Calculated properties

Compound	Symmetry	System	Theory	Remark	Result
TaB₂ (0001) (P6/mmm)/ThN (111) (Fm3̄m) interface, coincidence cell 3	-	-	r2SCAN+rVV10	-	work per unit area to separate the interface into two free surfaces 4.24 J/m2; minimum interfacial distance 2.55 Å; work function of the film minus that of the substrate 2.55 eV
HfZr2C3	P3m1	+1.6% biaxial strain in the (0001) plane	HSE06 hybrid DFT	without LO-TO splitting	top zone-centre optical mode 675 1/cm
LiAsF6	R-3	F vacancy	HSE06 hybrid DFT	-	(+1/0) donor level above the valence band 4.85 eV; (+1/0) donor level below the conduction band 3.53 eV; (0/-1) acceptor level above the valence band 5.75 eV; (0/-1) acceptor level below the conduction band 2.63 eV
CrNiIr2	Pmmm	-	r2SCAN meta-GGA	-	bulk modulus B0 253 GPa